PET-MAD-S 1.6 (machine-learned potential) run on Sc3RuGa2Zn3 (P-62m) finished: conventional cell volume = 154.2 Å³, number of atoms in the cell = 9
HSE06 hybrid DFT run on Cd2MgS3 (Cc) finished: conventional cell volume = 588.3 Å³, number of formula units Z = 4
DFT (PBE) run on CrN2V (P63/mmc) (remark: doubtful) finished: conventional cell volume = 66.84 Å³, number of atoms in the cell = 8
SevenNet-0 (machine-learned potential) run on KIrSe2 (P-3m1) finished: conventional cell volume (Z = 1) = 97.08 Å³